{"compound": "NaMgRhH6", "space_group": "#216", "method": "PBEsol", "unit cell volume (Z = 4) [Å³]": 309.7}
{"compound": "POBr3", "space_group": "#39", "method": "rev-vdW-DF2", "unit cell volume (Z = 4) [Å³]": 592.0}
{"compound": "Sc3Al2GaN6", "space_group": "#156", "method": "PET-MAD-S 1.6+D3(BJ) (machine-learned potential)", "unit cell volume [Å³]": 148.9, "number of atoms in the cell": 12}
{"compound": "Ti2AuH2", "space_group": "#139", "method": "LDA", "unit cell volume [Å³]": 104.3, "number of formula units Z": 2}
{"compound": "K2MnF6", "space_group": "Fm-3m", "method": "r2SCAN+U", "unit cell volume (36 atoms) [Å³]": 536.0}
{"compound": "Sr2NiF6", "space_group": "P21/c", "method": "r2SCAN+U+rVV10", "unit cell volume [Å³]": 228.1, "number of formula units Z": 2}
{"compound": "MgZn4Se5", "space_group": "#82", "method": "r2SCAN+rVV10", "unit cell volume [Å³]": 462.6, "number of atoms in the cell": 20}
{"compound": "Sn2GeSi", "space_group": "I-42d", "method": "PET-OMat-S (machine-learned potential)", "unit cell volume [Å³]": 464.4, "number of formula units Z": 4}